First-principles data

With r2SCAN, we obtain for orthorhombic PbLi$_{4}$O$_{4}$ (space group Cmcm) a mean electron effective mass of 0.54 m_e. With r2SCAN, we obtain for tetragonal BeZnS$_{2}$ (space group P$\bar{4}$m2) an elastic constant (C11) of 161 GPa, an elastic constant (C12) of 32.9 GPa, an elastic constant (C13) of 66.1 GPa, an elastic constant (C33) of 136 GPa, an elastic constant (C44) of 63.1 GPa and an elastic constant (C66) of 32.6 GPa. Calculations on tetragonal Ga$_{3}$ZnLa (space group I4mm) with AM05 yield a volume of 19.4 Å³/atom. With r2SCAN, we obtain for Ga3Al2N5 (space group P3m1) a volume of 11.0 Å³/atom.